Computed values

InGaAlP3 [P3m1], under uniaxial strain of +0.8% in the [0001] direction by PBEsol => mean transverse strain -0.180 %
La2O2Se [P-3m1], +0.75% uniaxial strain along [0001] by PBEsol => mean transverse strain -0.215 %
MnCo [P-6m2], under uniaxial strain of +3% in the [0001] direction by r²SCAN => mean transverse strain -0.607 %
ordered Ga0.5Al0.5N [P4/mmm], under uniaxial strain of -1% in the [001] direction by PBEsol => mean transverse strain 0.315 %